We ran r2SCAN on Sr2AuN [Cmcm] and found that its volume of the unit cell is 375.8 Å³ and its number of formula units Z is 4. We ran r2SCAN on baddeleyite-type HfO₂ and found that its volume of the unit cell (12 atoms) is 138.5 Å³. When antifluorite Rb₂Te [Fm3̄m] is calculated with PBEsol, the volume of the unit cell is 599.3 Å³ and the number of formula units Z is 4. We ran r²SCAN+U+rVV10 on Cl₉Cs₃Cu₂Hg [P3̄m1] and found that its volume of the unit cell (Z = 1) is 378.2 Å³.